Formula  Symmetry  Case  Functional  Remark  Result
tetragonal Y₃Ir₂Pd  P4/mmm  -  r²SCAN  -  dNN(Y–Ir) 2.94 angstrom; dNN(Y–Pd) 3.03 angstrom
tetragonal La₄Pt  I4/m  -  r²SCAN  -  DOS at EF with SOC 0.76 per eV per atom; spin-orbit-corrected cohesive energy E_coh 4.59 eV atom⁻¹
orthorhombic La₆Zn₅Al  Cmmm  -  r²SCAN  -  La 5d partial density of states at the Fermi level per eV per La atom 1.41; La 4f partial density of states at the Fermi level per eV per La atom 0.15; Zn 3d partial density of states at the Fermi level per eV per Zn atom 0.018; Al 3p partial density of states at the Fermi level per eV per Al atom 0.67
InGaN₂(010) [wurtzite (10-10)] covered by Sb₂Te(0001)  -  -  r²SCAN+rVV10  -  shortest interatomic distance across the interface 2.17 angstrom; dipole-induced potential shift at the interface -0.116 eV
NaTlBi2  P4/mmm  (110) surface  r²SCAN  -  surface energy per unit area 0.3 J/m^2
monoclinic PrMo₂SbO₉  C2/c  -  r²SCAN  4f levels left out  formation energy relative to the convex hull 0.0 meV/atom; mass per unit volume 4.55 g/cc; DFT+SOC formation energy -2.363 eV atom⁻¹
a-Si₃N₄  -  Ce atom occupying a Si site (Ce(Si))  HSE  this method missed its lab check in oxides; a learned potential made the glass; only 2 of 6 sites gave a value  1σ site-to-site variation in the vertical trap level above EV, charge state change +1 to 0 0.31 eV
monoclinic Mn₂TeSe₃  Pm  -  r²SCAN+rVV10  -  DOS at EF with SOC 0.34 per eV per atom